DFT results

compound, space group, functional, result
Br2ClCr, C2/m, r²SCAN+U+rVV10, Curie point 38 K; molecular-field ordering temperature 76 K; Weiss constant θ 76 K; magnon band width 23 meV; spin-wave stiffness 19 meV Å²; exchange stiffness A 0.23 pJ/m
Ni5Se8Zn, F-43m, DFT-r2SCAN, Curie point 368 K; molecular-field ordering temperature 465 K; Weiss constant θ -154 K; magnon band width 371 meV
BiCo6Y12, Im-3, DFT-r2SCAN, Curie point 199 K; molecular-field ordering temperature 342 K; Weiss constant θ 342 K
YCrS3, Pnma, DFT-r2SCAN, Curie point 26 K; molecular-field ordering temperature 40 K; Weiss constant θ 40 K; magnon band width 11 meV; spin-wave stiffness 29 meV Å²; exchange stiffness A 0.37 pJ/m
TlCuVCl5, C2/c, r²SCAN+U+rVV10, Curie point 17 K; molecular-field ordering temperature 22 K; Weiss constant θ 22 K; magnon band width 11 meV; spin-wave stiffness 44 meV Å²; exchange stiffness A 0.19 pJ/m
BiCo4O8, C2/m, r²SCAN+U, Curie point 46 K; molecular-field ordering temperature 63 K; Weiss constant θ 63 K; magnon band width 55 meV; spin-wave stiffness 166 meV Å²; exchange stiffness A 0.44 pJ/m
CrF6Zn2, P21/c, r²SCAN+U, Curie point 1.5 K; molecular-field ordering temperature 1.9 K; Weiss constant θ 1.9 K; magnon band width 0.34 meV; spin-wave stiffness 1.2 meV Å²; exchange stiffness A 0.02 pJ/m
CrIrNiW, Pmmm, DFT-r2SCAN, Curie point 750 K; molecular-field ordering temperature 890 K; Weiss constant θ 890 K; magnon band width 749 meV
K3Na3CrBr8, C2/m, r²SCAN+U+rVV10, Curie point 2.0 K; molecular-field ordering temperature 2.8 K; Weiss constant θ 2.8 K; magnon band width 0.79 meV
Cl5CuK3, I422, r²SCAN+U+rVV10, Curie point 0.66 K; molecular-field ordering temperature 1.0 K; Weiss constant θ 1.0 K; magnon band width 1.2 meV; spin-wave stiffness 2.9 meV Å²; exchange stiffness A 0.00 pJ/m
O6RuSrZr, P-31c, DFT-r2SCAN, Curie point 202 K; molecular-field ordering temperature 260 K; Weiss constant θ 260 K; magnon band width 92 meV
Cr2Cu5O18P4, C2/m, r²SCAN+U, Curie point 24 K; molecular-field ordering temperature 126 K; Weiss constant θ -88 K; magnon band width 44 meV
CrMoO6Y, P-31c, r²SCAN+U, Curie point 16 K; molecular-field ordering temperature 24 K; Weiss constant θ 24 K; magnon band width 6.2 meV; spin-wave stiffness 13 meV Å²; exchange stiffness A 0.14 pJ/m
9R-BaO3Rh, -, DFT-r2SCAN, Curie point 263 K; molecular-field ordering temperature 651 K; Weiss constant θ 627 K; magnon band width 820 meV
CaSc2VO6, P1, r²SCAN+U, Curie point 2.8 K; molecular-field ordering temperature 3.7 K; Weiss constant θ 3.7 K; magnon band width 2.8 meV; spin-wave stiffness 9.0 meV Å²; exchange stiffness A 0.03 pJ/m
CrNbO6V, P42nm, r²SCAN+U, Curie point 111 K; molecular-field ordering temperature 167 K; Weiss constant θ 94 K; magnon band width 121 meV; spin-wave stiffness 77 meV Å²; exchange stiffness A 1.3 pJ/m